First-principles data

According to r2SCAN meta-GGA, HfCr4Al (F-43m) has a mean Bader basin volume (Hf) of 15.7 Å³, a mean Bader basin volume (Cr) of 15.2 Å³ and a mean Bader basin volume (Al) of 15.2 Å³.